With r²SCAN, we obtain for Ir₆Zn₅Zr (space group Cmmm, #65) a 4d-projected local density of states at the Fermi level per eV per zirconium atom of 0.25, a 5d-projected local density of states at the Fermi level per eV per iridium atom of 0.48 and a 3d-projected local density of states at the Fermi level per eV per zinc atom of 0.024.
Calculations on Ni₁₂Ti₃V (space group P4/mmm, #123) with r²SCAN yield a 3d-projected local density of states at the Fermi level per eV per titanium atom of 0.14, a 3d-projected local density of states at the Fermi level per eV per vanadium atom of 1.54 and a 3d-projected local density of states at the Fermi level per eV per nickel atom of 0.14.
With r2SCAN+rVV10, we obtain for Ba₂MnS₄ (space group Pnma, #62) a 5d-projected local density of states at the Fermi level per eV per barium atom of 0.054, a 3d-projected local density of states at the Fermi level per eV per manganese atom of 0.58 and a 3p-projected local density of states at the Fermi level per eV per sulfur atom of 0.24.
Calculations on Ca2Ir3PtSi4 (space group P-4m2) with r²SCAN yield a 3d-projected local density of states at the Fermi level per eV per calcium atom of 0.46, a 5d-projected local density of states at the Fermi level per eV per iridium atom of 0.57, a 5d-projected local density of states at the Fermi level per eV per platinum atom of 0.26 and a 3p-projected local density of states at the Fermi level per eV per silicon atom of 0.49.
Calculations on LaRh5Ge2 (space group Immm) with r²SCAN yield a 5d-projected local density of states at the Fermi level per eV per lanthanum atom of 0.31, a 4f-projected local density of states at the Fermi level per eV per lanthanum atom of 0.076, a 4d-projected local density of states at the Fermi level per eV per rhodium atom of 0.71, a 4s-projected local density of states at the Fermi level per eV per germanium atom of 0.059 and a 4p-projected local density of states at the Fermi level per eV per germanium atom of 0.23.
With r²SCAN, we obtain for Hf₃N₈Sc₄Ti (space group R3̄m, #166) a 3d-projected local density of states at the Fermi level per eV per scandium atom of 0.29, a 5d-projected local density of states at the Fermi level per eV per hafnium atom of 0.35, a 3d-projected local density of states at the Fermi level per eV per titanium atom of 1.16 and a 2p-projected local density of states at the Fermi level per eV per nitrogen atom of 0.084.
With r²SCAN, we obtain for Ge₂Ru₃Sc₃Si (space group P6̄2m, #189) a 3d-projected local density of states at the Fermi level per eV per scandium atom of 0.23, a 4d-projected local density of states at the Fermi level per eV per ruthenium atom of 0.32, a 4s-projected local density of states at the Fermi level per eV per germanium atom of 0.007, a 4p-projected local density of states at the Fermi level per eV per germanium atom of 0.16 and a 3p-projected local density of states at the Fermi level per eV per silicon atom of 0.051.
With r²SCAN, we obtain for Nb₂Ta₇ (space group P3̄m1, #164) a 5d-projected local density of states at the Fermi level per eV per tantalum atom of 1.05 and a 4d-projected local density of states at the Fermi level per eV per niobium atom of 1.02.
With r²SCAN, we obtain for AlLa₂Ru (space group P6₃cm, #185) a 5d-projected local density of states at the Fermi level per eV per lanthanum atom of 0.96, a 4f-projected local density of states at the Fermi level per eV per lanthanum atom of 0.14, a 4d-projected local density of states at the Fermi level per eV per ruthenium atom of 0.71 and a 3p-projected local density of states at the Fermi level per eV per aluminum atom of 0.74.
With r2SCAN+rVV10, we obtain for InRbTe₃Yb (space group Cmcm, #63) a 5d-projected local density of states at the Fermi level per eV per ytterbium atom of 0.023, a 4f-projected local density of states at the Fermi level per eV per ytterbium atom of 2.86, a 5s-projected local density of states at the Fermi level per eV per indium atom of 0.12, a 5p-projected local density of states at the Fermi level per eV per indium atom of 0.041, a 5s-projected local density of states at the Fermi level per eV per tellurium atom of 0.006 and a 5p-projected local density of states at the Fermi level per eV per tellurium atom of 0.050.
With r²SCAN, we obtain for Cr₄RuW (space group F4̄3m, #216) a 5d-projected local density of states at the Fermi level per eV per tungsten atom of 0.76, a 3d-projected local density of states at the Fermi level per eV per chromium atom of 0.74 and a 4d-projected local density of states at the Fermi level per eV per ruthenium atom of 1.00.
With r²SCAN, we obtain for La2MnCo2 (space group Immm) a 5d-projected local density of states at the Fermi level per eV per lanthanum atom of 0.74, a 4f-projected local density of states at the Fermi level per eV per lanthanum atom of 0.079, a 3d-projected local density of states at the Fermi level per eV per manganese atom of 0.38 and a 3d-projected local density of states at the Fermi level per eV per cobalt atom of 0.68.
With r²SCAN, we obtain for LaCuSn (space group P63/mmc) a 5d-projected local density of states at the Fermi level per eV per lanthanum atom of 0.31, a 4f-projected local density of states at the Fermi level per eV per lanthanum atom of 0.024, a 3d-projected local density of states at the Fermi level per eV per copper atom of 0.043, a 5s-projected local density of states at the Fermi level per eV per tin atom of 0.003 and a 5p-projected local density of states at the Fermi level per eV per tin atom of 0.087.
Calculations on Hf₂PdSb (space group P2₁/m, #11) with r²SCAN yield a 5d-projected local density of states at the Fermi level per eV per hafnium atom of 0.84, a 4d-projected local density of states at the Fermi level per eV per palladium atom of 0.23, a 5s-projected local density of states at the Fermi level per eV per antimony atom of 0.011 and a 5p-projected local density of states at the Fermi level per eV per antimony atom of 0.089.
With r²SCAN, we obtain for CoScSn (space group P6̄2m, #189) a 3d-projected local density of states at the Fermi level per eV per scandium atom of 0.37, a 3d-projected local density of states at the Fermi level per eV per cobalt atom of 0.53, a 5s-projected local density of states at the Fermi level per eV per tin atom of 0.008 and a 5p-projected local density of states at the Fermi level per eV per tin atom of 0.18.
Calculations on GaNi₅Pt₆ (space group Cmmm, #65) with r²SCAN yield a 3d-projected local density of states at the Fermi level per eV per nickel atom of 1.21, a 5d-projected local density of states at the Fermi level per eV per platinum atom of 0.51, a 4s-projected local density of states at the Fermi level per eV per gallium atom of 0.082 and a 4p-projected local density of states at the Fermi level per eV per gallium atom of 0.17.
Calculations on CoHfV (space group Amm2, #38) with r²SCAN yield a 5d-projected local density of states at the Fermi level per eV per hafnium atom of 0.49, a 3d-projected local density of states at the Fermi level per eV per vanadium atom of 0.81 and a 3d-projected local density of states at the Fermi level per eV per cobalt atom of 0.60.
Calculations on ZnScTe (space group R-3m) with r2SCAN+rVV10 yield a 3d-projected local density of states at the Fermi level per eV per zinc atom of 0.010, a 3d-projected local density of states at the Fermi level per eV per scandium atom of 0.55, a 5s-projected local density of states at the Fermi level per eV per tellurium atom of 0.002 and a 5p-projected local density of states at the Fermi level per eV per tellurium atom of 0.032.
Calculations on NdSe₃Yb (space group Cmcm, #63) with r2SCAN+rVV10 yield a 5d-projected local density of states at the Fermi level per eV per neodymium atom of 0.016, a 5d-projected local density of states at the Fermi level per eV per ytterbium atom of 0.019, a 4f-projected local density of states at the Fermi level per eV per ytterbium atom of 1.17 and a 4p-projected local density of states at the Fermi level per eV per selenium atom of 0.11.
Calculations on CrRu2 (space group C2/m) with r²SCAN yield a 3d-projected local density of states at the Fermi level per eV per chromium atom of 0.74 and a 4d-projected local density of states at the Fermi level per eV per ruthenium atom of 0.65.
Calculations on VSe₂ (vanadium diselenide) (space group P2₁/m, #11) with r2SCAN+rVV10 yield a 3d-projected local density of states at the Fermi level per eV per vanadium atom of 0.58 and a 4p-projected local density of states at the Fermi level per eV per selenium atom of 0.13.
Calculations on AgLa₂Pt₃Sn₄ (space group P4̄m2, #115) with r²SCAN yield a 5d-projected local density of states at the Fermi level per eV per lanthanum atom of 0.64, a 4f-projected local density of states at the Fermi level per eV per lanthanum atom of 0.11, a 5d-projected local density of states at the Fermi level per eV per platinum atom of 0.22, a 4d-projected local density of states at the Fermi level per eV per silver atom of 0.066, a 5s-projected local density of states at the Fermi level per eV per tin atom of 0.043 and a 5p-projected local density of states at the Fermi level per eV per tin atom of 0.34.
Calculations on Au₃In₅Y₂ (space group Cmc2₁, #36) with r²SCAN yield a 4d-projected local density of states at the Fermi level per eV per yttrium atom of 0.53, a 5d-projected local density of states at the Fermi level per eV per gold atom of 0.051, a 5s-projected local density of states at the Fermi level per eV per indium atom of 0.043 and a 5p-projected local density of states at the Fermi level per eV per indium atom of 0.23.
With r²SCAN, we obtain for O₈RuTi₃ (space group Immm, #71) a 3d-projected local density of states at the Fermi level per eV per titanium atom of 0.031, a 4d-projected local density of states at the Fermi level per eV per ruthenium atom of 0.36 and a 2p-projected local density of states at the Fermi level per eV per oxygen atom of 0.016.
Calculations on S₄ScY₄ (space group I4/m, #87) with r²SCAN yield a 4d-projected local density of states at the Fermi level per eV per yttrium atom of 0.82, a 3d-projected local density of states at the Fermi level per eV per scandium atom of 1.53 and a 3p-projected local density of states at the Fermi level per eV per sulfur atom of 0.076.
Calculations on Bi₂CdSn (space group Fm3̄m, #225) with r2SCAN+rVV10 yield a 4d-projected local density of states at the Fermi level per eV per cadmium atom of 0.007, a 5s-projected local density of states at the Fermi level per eV per tin atom of 0.068, a 5p-projected local density of states at the Fermi level per eV per tin atom of 0.32, a 6s-projected local density of states at the Fermi level per eV per bismuth atom of 0.020 and a 6p-projected local density of states at the Fermi level per eV per bismuth atom of 0.59.
Calculations on CGeSnY₄ (space group Cmcm, #63) with r²SCAN yield a 4d-projected local density of states at the Fermi level per eV per yttrium atom of 0.085, a 5s-projected local density of states at the Fermi level per eV per tin atom of 0.002, a 5p-projected local density of states at the Fermi level per eV per tin atom of 0.052, a 4s-projected local density of states at the Fermi level per eV per germanium atom of 0.002, a 4p-projected local density of states at the Fermi level per eV per germanium atom of 0.055 and a 2p-projected local density of states at the Fermi level per eV per carbon atom of 0.025.
With r2SCAN+rVV10, we obtain for Te₃Tl₂U (space group C2/m, #12) a 6s-projected local density of states at the Fermi level per eV per thallium atom of 0.003, a 6p-projected local density of states at the Fermi level per eV per thallium atom of 0.007, a 6d-projected local density of states at the Fermi level per eV per uranium atom of 0.066, a 5f-projected local density of states at the Fermi level per eV per uranium atom of 0.78, a 5s-projected local density of states at the Fermi level per eV per tellurium atom of 0.003 and a 5p-projected local density of states at the Fermi level per eV per tellurium atom of 0.043.
With r²SCAN, we obtain for SrCa2LaAg4 (space group R-3m) a 4d-projected local density of states at the Fermi level per eV per strontium atom of 0.80, a 3d-projected local density of states at the Fermi level per eV per calcium atom of 0.47, a 5d-projected local density of states at the Fermi level per eV per lanthanum atom of 1.37, a 4f-projected local density of states at the Fermi level per eV per lanthanum atom of 0.13 and a 4d-projected local density of states at the Fermi level per eV per silver atom of 0.039.
Calculations on Ni3Pd2AuSe8 (space group R3m) with r²SCAN yield a 3d-projected local density of states at the Fermi level per eV per nickel atom of 0.43, a 4d-projected local density of states at the Fermi level per eV per palladium atom of 0.32, a 5d-projected local density of states at the Fermi level per eV per gold atom of 0.22 and a 4p-projected local density of states at the Fermi level per eV per selenium atom of 0.44.
Calculations on As₃AuLa₂Ni₄ (space group P4̄m2, #115) with r²SCAN yield a 5d-projected local density of states at the Fermi level per eV per lanthanum atom of 0.43, a 4f-projected local density of states at the Fermi level per eV per lanthanum atom of 0.081, a 3d-projected local density of states at the Fermi level per eV per nickel atom of 0.60, a 5d-projected local density of states at the Fermi level per eV per gold atom of 0.090, a 4s-projected local density of states at the Fermi level per eV per arsenic atom of 0.020 and a 4p-projected local density of states at the Fermi level per eV per arsenic atom of 0.30.
Calculations on Al₈Ir₄Sc₃ (space group Fm3̄m, #225) with r²SCAN yield a 3d-projected local density of states at the Fermi level per eV per scandium atom of 0.95, a 5d-projected local density of states at the Fermi level per eV per iridium atom of 0.31 and a 3p-projected local density of states at the Fermi level per eV per aluminum atom of 0.26.